Simulation summary

According to r2SCAN+rVV10, monoclinic As1 Sb2 Te6 Tl3 (space group C2/m) has a hole effective mass m_h* at 2° from the (001) normal of 0.19 m_0 and a hole effective mass perpendicular to that direction of 0.16 m_0.
At the r²SCAN level, trigonal Ge1 Ir1 O6 Sr1 (space group P3̄1c) shows a Ge quadrupolar coupling magnitude of 7.44 MHz, a position of the highest-frequency peak in the germanium NQR spectrum of 1.24 MHz, a main component V_zz of the EFG tensor at O of 6.99 ×10²¹ V/m², an O quadrupolar asymmetry parameter η_Q of 0.53, an O quadrupolar coupling magnitude of 4.33 MHz and a position of the highest-frequency peak in the oxygen NQR spectrum of 1.24 MHz.
According to r2SCAN+DMFT at 600 K with a fixed double counting, Fe4CoSiB2 (space group I4/mcm) has a share of the density of states projected onto magnetic ions at the poorer gap edge in dynamical mean-field theory (0 if there is no gap or a wide band sets it) of 0.00 % and a mean persistent Fe moment (DMFT) of 0.75 Bohr magnetons.
At the r²SCAN level, monoclinic Ba2 Ca1 O8 P2 (space group C2/m) shows a band-gap shift per unit pressure of 40.4 meV/GPa, a theoretical volume deformation potential of the band gap a_V of -2.36 eV, a theoretical dE_g^dir/d ln V of -2.12 eV and a bulk modulus −V(∂P/∂V) of 58.5 GPa.